Crystal & Space group & Case & Theory & Remark & Result \\
\hline
GaAl3N2Bi2 & Cmm2 & on the lattice of GaAl3N2Sb2 & DFT-HSE06 & - & lowest optical phonon at the zone centre (negative if imaginary) -101.3 cm⁻¹ \\
CrTi5N6 & C2/m & - & DFT-PBEsol & not the ground state & density of states within about 0.4 eV of the Fermi level 0.499 states/eV per atom; spin polarisation near the Fermi level 14.41 %; largest spin moment on one atom 1.750 μB \\
IrCaBa3O6 & R-3c & - & DFT-r2SCAN & - & vibrational free energy (50 K) 49 meV/atom; vibrational free energy (100 K) 46 meV/atom; vibrational free energy (200 K) 33 meV/atom; vibrational free energy (298 K) 10 meV/atom; vibrational free energy (600 K) -98 meV/atom; vibrational free energy (1000 K) -298 meV/atom \\
rhombohedral MoS2(0001)/AlInAs2(112) [zincblende (110)] stack & - & - & r²SCAN+rVV10 with HSE06 band edges & - & valence offset (film less substrate) -0.27 eV; conduction offset (film less substrate) -0.26 eV \\
MgPt2Zn & Cmmm & - & DFT-r2SCAN & - & states at Fermi level with spin-orbit coupling 0.21 per eV per atom; cohesive energy with spin-orbit coupling 4.10 eV/atom \\
CrO2(101) grown on Ti2AlC(0001) & - & - & r²SCAN+rVV10 & - & shortest distance across 1.88 Å \\
Pb4CdS3Se2 & I4/mmm & keeping the MgPb4S3Se2 lattice & HISS+SOC & - & calculated smallest direct gap 0.916 eV \\
Al3FeY3Ge2 & P-62m & - & DFT-r2SCAN & - & formation energy -0.71 eV per atom \\
AgNa2As & Cmcm & - & HSE06 with spin-orbit coupling & - & excess of the least direct gap over the band gap by HSE06 with spin-orbit coupling 0.01 eV; narrowing of HSE06's band gap by spin-orbit coupling 0.02 eV \\
OsNa2Cl6 & R-3 & under biaxial strain of -1.5% in the (0001) plane, other dimensions fixed & HSE12s & - & net magnetic moment 0.22 μB per atom \\
amorphous yttrium silicon aluminum oxynitride (Si/(Y+Si+Al) = 0.38, Al/(Y+Si+Al) = 0.19, N/(N+O) = 0.1) & - & - & DFT-r2SCAN & a learned potential made the glass & formation energy -3.143 eV/atom \\
RuSc2GeSi & C2/m & - & DFT-r2SCAN & - & reflectance (450 nm) 47 %; reflectance (550 nm) 45 %; reflectance (633 nm) 48 %; reflectance (650 nm) 48 % \\
Ag3(PF6)Br2 & C2/m & - & DFT-r2SCAN & - & mean electron effective mass 0.48 electron masses \\
monoclinic Mo2HfO8 & C2/c & Hf interstitial (Hf_i), at the defect's most favorable μ limit & r²SCAN with HSE06 band edges & - & formation energy with Fermi level at valence band top (charge +4) -8.51 eV; formation energy with Fermi level at valence band top (charge +3) -5.80 eV; formation energy with Fermi level at valence band top (charge +2) -3.07 eV; formation energy with Fermi level at valence band top (charge +1) 0.15 eV; formation energy with Fermi level at valence band top (charge 0) 3.63 eV; formation energy with Fermi level at valence band top (charge -1) 7.53 eV \\
Sc2AsS & R-3m & - & rMS-RPBEl & - & density of states within about 0.4 eV of the Fermi level 0.369 states/eV per atom \\
Rb2PbHgO4 & C2 & - & DFT-HSE06 & - & calculated least direct gap 2.82 eV; calculated band gap with spin-orbit coupling 2.38 eV; calculated least direct gap with spin-orbit coupling 2.84 eV \\